DFT results

r²SCAN gives intermetallic ZrAu2Cd in Fm-3m a cell volume V (Z = 4) of 304.3 Å³. r²SCAN gives MgZr2Pd2 in P42/mnm a unit cell volume (20 atoms) of 386.2 Å³. GGA-PBEsol gives Cd2SeS in P-4m2 a conventional cell volume of 105.9 Å³ and a number of formula units Z of 1. r²SCAN gives intermetallic Nb4W5 in I4/mmm a conventional cell volume (18 atoms) of 300.8 Å³. HSE06+D3 gives cubic Laves phase ZrV2 a cell volume V of 394.6 Å³ and a number of formula units Z of 8. PET-OMat-S (machine-learned potential) gives Li4AsVO6 in C2 a cell volume (24 atoms) of 216.1 Å³ and a volume per atom of 9.005 Å³. r2SCAN+rVV10 gives dicalcium nitride (Ca2N) in R-3m a unit-cell volume (hexagonal axes, Z = 3) of 213.1 Å³ and a volume per atom of 23.68 Å³. SevenNet-0 (machine-learned potential) predicts that La2AuSi (lanthanum gold silicide) in Amm2 has a conventional cell volume (8 atoms) of 221.3 Å³. r²SCAN predicts that intermetallic Nb2Ni in P4/nmm has a unit-cell volume (6 atoms) of 93.29 Å³. GGA-PBEsol gives MgAsP in Pna21 a unit cell volume of 299.6 Å³ and a number of formula units Z of 4. HISS gives RuSn2 in I4/mcm a unit-cell volume of 227.7 Å³ and a number of formula units Z of 4. r²SCAN predicts that HfZr2Sb3 in Cmcm has a cell volume (Z = 4) of 563.5 Å³. r2SCAN+rVV10 gives RbCaSbS4 in P21/m a volume of the unit cell (Z = 2) of 398.3 Å³. PET-MAD-S 1.6 (machine-learned potential) predicts that NaYOsH6 (sodium yttrium osmium hydride) in F-43m has a conventional cell volume of 350.6 Å³ and a number of formula units Z of 4. PBE+U predicts that KFeHf2F11 (potassium iron hafnium fluoride) in Cm has a unit cell volume of 470.1 Å³ and a number of formula units Z of 2. GAM predicts that BeCu3S4 (beryllium copper sulfide) in P-43m has a cell volume (8 atoms) of 140.6 Å³. SevenNet-0 (machine-learned potential) predicts that Cr3WB4 (chromium tungsten boride) in Pc has a volume of the unit cell of 144.1 Å³ and a number of formula units Z of 2. r²SCAN predicts that Hf15TiO32 (hafnium titanium oxide) in Im-3m has a unit cell volume of 1015 Å³, a number of formula units Z of 2 and a volume per atom of 10.57 Å³. DFT-LDA gives intermetallic AgRu3 in Pm-3m (remark: doubtful) a conventional cell volume (Z = 1) of 55.47 Å³. GGA-PBEsol gives VMoMn2Co12 in Imm2 (remark: doubtful: the cells may be in different spin or electronic states, so their differences needn't come from the stated change) a unit cell volume of 335.9 Å³ and a number of atoms in the cell of 32. GGA-PBEsol gives rock salt zirconium mononitride a conventional cell volume of 94.29 Å³, a number of formula units Z of 4 and a volume per atom of 11.79 Å³. r2SCAN+rVV10 gives Y6BiAs3P2 in C2/m a unit cell volume (24 atoms) of 598.3 Å³ and a volume per atom of 24.93 Å³. GGA-PBE predicts that GeSi3O8 in C2/m has a cell volume V (24 atoms) of 204.0 Å³ and a volume per atom of 8.498 Å³. r2SCAN+rVV10 gives AlGeSe in P-3m1 a unit cell volume (6 atoms) of 145.0 Å³.